Computed values

Crystal & Symmetry & Functional & Result \\
\hline
rhombohedral ordered ZnS$_{0.4}$Se$_{0.4}$Te$_{0.2}$ & R3m & r²SCAN & unit cell volume (hexagonal axes, 30 atoms) 676.3 Å³ \\
tetragonal Ca$_{3}$BeN$_{2}$O & P4/mmm & r²SCAN & unit cell volume (7 atoms) 100.2 Å³ \\
monoclinic Na$_{4}$GaBr$_{5}$ & C2/m & r2SCAN+rVV10 & unit cell volume (Z = 2) 532.8 Å³; volume per atom 26.64 Å³ \\
monoclinic Ba$_{2}$AgC & C2 & r²SCAN & unit cell volume (Z = 4) 561.0 Å³; volume per atom 35.06 Å³ \\
tetragonal Ta$_{4}$Pt$_{5}$Pd & P4/mmm & GGA-PBEsol & volume of the unit cell 157.0 Å³; number of formula units Z 1 \\
h-ScN & P6$_{3}$/mmc & GGA-PBEsol & volume of the conventional unit cell (Z = 2) 52.54 Å³ \\
trigonal ZrNb$_{2}$ & P-3m1 & r²SCAN & volume of the conventional unit cell (Z = 1) 58.59 Å³ \\
cubic NaLa$_{3}$SiS$_{3}$ & I4$_{1}$32 & r²SCAN & volume of the unit cell (64 atoms) 1738 Å³; volume per atom 27.15 Å³ \\
cubic KTcO$_{3}$ & Pm-3m & r²SCAN & unit cell volume (5 atoms) 58.30 Å³ \\
V4CrW & P2/m & HSE12s & volume of the unit cell 78.73 Å³; number of formula units Z 1 \\
hexagonal Zn$_{2}$Mn$_{3}$O$_{8}$ & P6$_{3}$mc & HSE & conventional cell volume 264.4 Å³; number of atoms in the cell 26 \\
tetragonal Nb$_{4}$VCo$_{5}$ & P4/mmm & MACE-MPA-0 (machine-learned potential) & conventional cell volume (10 atoms) 138.0 Å³; volume per atom 13.80 Å³ \\